Calculated properties

Cs2Sb2OF10 in P2/c, monoclinic by r2SCAN (remark: elastically unstable) → C44 10.4 GPa, C55 7.9 GPa, C66 -0.5 GPa, C15 2.7 GPa, C25 -0.9 GPa, C35 0.1 GPa
Ba2CoInO5 in P21, monoclinic by r2SCAN+U → C44 36.3 GPa, C55 47.8 GPa, C66 42.0 GPa, C15 0.0 GPa, C25 0.2 GPa, C35 -1.0 GPa
Co3Rh2Pt2 in C2/m, monoclinic by r2SCAN → C44 138 GPa, C55 82.8 GPa, C66 141 GPa, C15 -27.8 GPa, C25 -7.6 GPa, C35 48.5 GPa
ScHfRu2 in Fm-3m, cubic by r2SCAN → C11 349 GPa, C12 102 GPa, C44 70.3 GPa
HfNi4As2 in P42/mnm by r2SCAN → C11 250 GPa, C12 151 GPa, C13 159 GPa, C33 288 GPa, C44 74.1 GPa, C66 73.5 GPa
Er(SO4)(OH) in P21/c, monoclinic by r2SCAN → C44 43.0 GPa, C55 37.9 GPa, C66 55.4 GPa, C15 -5.2 GPa, C25 2.9 GPa, C35 0.2 GPa
Y5PtBi2 in Pnma, orthorhombic by r2SCAN+rVV10 → C11 95.5 GPa, C12 50.0 GPa, C13 31.8 GPa, C22 114 GPa, C23 53.0 GPa, C33 108 GPa
Ca2Pt2InGe3 in Cm, monoclinic by r2SCAN → C44 65.1 GPa, C55 29.3 GPa, C66 35.4 GPa, C15 -2.3 GPa, C25 2.7 GPa, C35 0.0 GPa
SrCa4O5 in C2/m by r2SCAN → C44 73.6 GPa, C55 76.3 GPa, C66 78.2 GPa, C15 -1.9 GPa, C25 -3.1 GPa, C35 3.4 GPa
Co4AuAl5 in P4/mmm, tetragonal by r2SCAN → C11 284 GPa, C12 106 GPa, C13 127 GPa, C33 241 GPa, C44 101 GPa, C66 125 GPa
Rb5Co2O4 in P-1, triclinic by r2SCAN → C44 10.6 GPa, C55 10.1 GPa, C66 11.8 GPa, C14 1.9 GPa, C15 -4.6 GPa, C16 1.0 GPa
Cu6AuIn in P-6m2, hexagonal by r2SCAN → C11 192 GPa, C12 130 GPa, C13 101 GPa, C33 235 GPa, C44 36.8 GPa
Ti6CuZn5 in Cmmm, orthorhombic by r2SCAN → C11 221 GPa, C12 41.6 GPa, C13 107 GPa, C22 221 GPa, C23 106 GPa, C33 133 GPa
NaClO4·H2O in C2/c, monoclinic by r2SCAN → C44 5.9 GPa, C55 11.0 GPa, C66 9.0 GPa, C15 -2.6 GPa, C25 -5.6 GPa, C35 -3.0 GPa
Hf3Ni2Pt2As4 in Pm by r2SCAN → C11 197 GPa, C12 84.6 GPa, C13 92.9 GPa, C22 197 GPa, C23 104 GPa, C33 246 GPa
YGe2 in Cmmm, orthorhombic by r2SCAN → C55 57.8 GPa, C66 24.3 GPa